Calculated properties

SnCoLa₂O₆ (P2₁/c, #14) | r²SCAN+U | La-site Vzz -12.2 ×10²¹ V/m² | asymmetry parameter of the electric field gradient at La 0.15 | abs(CQ) for La 60.9 MHz | maximum lanthanum nuclear quadrupole resonance (NQR) frequency 13.0 MHz | Co-site Vzz 9.87 ×10²¹ V/m² | asymmetry parameter of the electric field gradient at Co 0.29
InPdNi₄ (F4̄3m, #216) | r2SCAN | reflectivity for light of wavelength 450 nm 56 % | reflectivity for light of wavelength 550 nm 60 % | reflectivity for light of wavelength 633 nm 63 % | reflectivity for light of wavelength 650 nm 64 %
K2MnZr3S8 (R3m) | r²SCAN+rVV10 | VB1–VB2 splitting in the spin channel of the VBM 0.19 eV
CaZn12 (I4/mmm) | r2SCAN | zinc 3d occupation number per atom 10 | EF-referenced center of mass of the occupied Zn 3d partial DOS -7.75 eV